Calculated properties

1. RuO₂ (101)/Ru (101̄0), fit 2: r2SCAN+rVV10 separation work 3.47 J/m², d_min (film–substrate) 2.09 Å, Φ(RuO₂) − Φ(Ru) 0.598 eV
2. HgCdTe₂ (100) [zincblende (110)]/Ag₂BaSnS₄ (001): r2SCAN+rVV10 separation work 0.325 J/m², d_min (film–substrate) 2.69 Å, interface dipole potential step ΔV -0.0444 eV
3. Nb (110) on TiAl-terminated Ti₃AlN (111) (antiperovskite structure): r2SCAN+rVV10 ideal work of separation (W_sep) 4.58 J/m², Wad (capped at 2γ_metal) 4.58 J/m², contact angle θ 32 °, metal–substrate distance 2.30 Å
4. NbRh₃ (111)/ZnPdF₆ (011̄2): r2SCAN+rVV10 (remark: this method failed a lab check: work of separation) separation work 3.00 J/m²
5. tetragonal GeO₂ (110)/Ag₃AsSe₃ (112̄0): r2SCAN+rVV10 separation work 0.50 J/m², d_min (film–substrate) 2.34 Å, interface dipole potential step ΔV 0.83 eV
6. Pd₇Se₄ (100)/Au (111): r2SCAN+rVV10 separation work 1.89 J/m², d_min (film–substrate) 2.64 Å, Φ(Pd₇Se₄) − Φ(Au) -0.262 eV
7. I-42d ZnSnAs2(101) on P42/mnm MgF2(110): r2SCAN+rVV10 separation work 0.334 J/m², d_min (film–substrate) 2.21 Å, interface dipole potential step ΔV -0.0370 eV
8. MoB₂ (101̄4)/BaCu₂Se₂ (100): r2SCAN+rVV10 (remark: this method failed a lab check: work of separation) separation work 2.04 J/m²
9. ScAs (100)/Sb₂S₃ (100): r2SCAN+rVV10 (remark: this method failed a lab check: work of separation) separation work 0.49 J/m²
10. Fm-3m SrF2(111) on F-43m BN(110): r2SCAN+rVV10 separation work 1.09 J/m², d_min (film–substrate) 1.51 Å, interface dipole potential step ΔV -1.92 eV
11. Fm-3m TiC(100) on P63cm YInO3(10-10): r2SCAN+rVV10 (remark: this method failed a lab check: work of separation) separation work 1.09 J/m²
12. Pt (111)/AgGaTe₂ (101): r2SCAN+rVV10 (remark: this method failed a lab check: work of separation) separation work 2.06 J/m²